{"compound": "ordered GaAs₀.₈₇₅P₀.₁₂₅", "space_group": "#216", "method": "r²SCAN + SOC", "intrinsic Seebeck coefficient at 600 K with DOS scattering [μV K⁻¹]": -824, "intrinsic Seebeck coefficient at 900 K with DOS scattering [μV K⁻¹]": -544}
{"compound": "Sr₂RhTaO₆", "space_group": "#87", "method": "r²SCAN + SOC", "remark": "The undoped crystal's own electrons and holes change the coefficient by 10 μV/K or more up to 10¹⁸ per cm³ at 900 K, and the second set's often at heavier doping and lower temperature too. Those values hang on the gap, and on giving electrons and holes the same relaxation time. r2SCAN usually makes a gap too narrow. HSE06 gives these bands a gap of 2.99 eV", "intrinsic Seebeck coefficient at 900 K with DOS scattering [μV K⁻¹]": -854}